crystal & symmetry & system & theory & remark & result \\
\hline
ScPdGa & No. 189 & - & GGA-PBEsol & - & mean atomic volume 16.8 Å^3/atom \\
Zr2NiPt9 & P4/mmm & - & r2SCAN meta-GGA & - & 4d-projected electron count per Zr site in the occupied bands 2.9; occupied Zr 4d band center relative to the Fermi level -3.75 eV; 3d-projected electron count per Ni site in the occupied bands 8.5; occupied Ni 3d band center relative to the Fermi level -2.69 eV; 5d-projected electron count per Pt site in the occupied bands 9.0; occupied Pt 5d band center relative to the Fermi level -3.55 eV \\
inverse Heusler Fe$_{2}$CoGe & - & - & r2SCAN+DMFT at 600 K with a fixed double counting & - & magnetic-ion contribution to the states at the poorer edge of the DMFT gap (0 if there is no gap or a wide band sets it) 0.00 %; DMFT average long-lived local moment per Fe atom 1.72 Bohr magnetons \\
Pd$_{3}$CuAl$_{4}$ & No. 123 & - & r2SCAN meta-GGA & - & unscreened intraband plasma energy 7.03 eV; smallest principal Drude plasma energy ħω_p 6.55 eV; lowest plasmon energy ħω_pl 17.74 eV; localised surface plasmon Q factor (−ε$_{1}$/ε$_{2}$) for 633 nm light 0.72; α$_{s}$ (opaque sample) 31 %; VLT (10 nm film) 42 % \\
SrAg$_{2}$SnSe$_{4}$ & No. 23 & - & r2SCAN+rVV10 & - & vibrational free energy F$_{vib}$ at T = 50 K 19 meV per atom; vibrational free energy F$_{vib}$ at T = 100 K 11 meV per atom; vibrational free energy F$_{vib}$ at T = 200 K -19 meV per atom; vibrational free energy F$_{vib}$ at T = 298 K -61 meV per atom; vibrational free energy F$_{vib}$ at T = 600 K -233 meV per atom; vibrational free energy F$_{vib}$ at T = 1000 K -521 meV per atom \\
Ti$_{3}$Ni$_{2}$Zn$_{3}$ & No. 189 & - & r2SCAN meta-GGA & - & 3d-projected electron count per Ti site in the occupied bands 3.1; occupied Ti 3d band center relative to the Fermi level -1.98 eV; 3d-projected electron count per Ni site in the occupied bands 8.8; occupied Ni 3d band center relative to the Fermi level -2.79 eV; 3d-projected electron count per Zn site in the occupied bands 9.9; occupied Zn 3d band center relative to the Fermi level -7.32 eV \\
BaSrPt$_{4}$Sn$_{2}$ & No. 187 & - & r2SCAN meta-GGA & - & reflectance at 450 nm 38 %; reflectance at 550 nm 52 %; reflectance at 633 nm 61 %; reflectance at 650 nm 63 % \\
Pb$_{2}$InGaTe$_{5}$ & No. 8 & - & r2SCAN+rVV10 & - & crystal density 6.28 g cm⁻³; E$_{coh}$ per atom 3.04 eV/atom \\
IrAuSn$_{4}$ & No. 123 & - & PET-OMat-S (machine-learned potential) & - & mean atomic volume 23.9 Å^3/atom \\
Sc$_{3}$AlO$_{6}$ & No. 36 & calculated at 300 K & r2SCAN meta-GGA & - & 50% quantile of the κ$_{L}$-weighted phonon frequency distribution for a 100 nm grain size 104 cm-1; 90% quantile of the κ$_{L}$-weighted phonon frequency distribution for a 100 nm grain size 315 cm-1 \\
Ba$_{2}$GaSe$_{4}$ & No. 14 & - & rev-vdW-DF2 & doubtful: it includes the strain energy of another functional's geometry & E$_{f}$ -1.47 eV/atom \\
GdY$_{3}$Fe$_{4}$O$_{12}$ & No. 6 & - & r2SCAN+U & - & effective valence band density of states (300 K) 1.2e+20 cm⁻³; energy separation to the next valence band of the same spin 0.00 eV; energy offset to the valence-band maximum of the other spin channel 0.00 eV \\
CuAl$_{2}$(101) [I4/mcm] on Ca$_{2}$Ge(100) [Pnma] & - & - & r2SCAN+rVV10 & - & minimum distance across the interface d$_{min}$ 2.46 Å; interface dipole (ID) 2.77 eV \\
NaTe & P-1 & - & GGA-PBEsol & without LO-TO splitting & ω$_{max}$(Γ) 173 cm-1 \\
Ba$_{2}$PdSn$_{3}$ & No. 69 & - & r2SCAN meta-GGA & - & calculated electronic band gap E$_{g}$ with SOC included 0.00 eV \\
ScCrMnC$_{2}$ & No. 12 & - & r2SCAN meta-GGA & - & N(E$_{F}$) 0.31 per eV per atom \\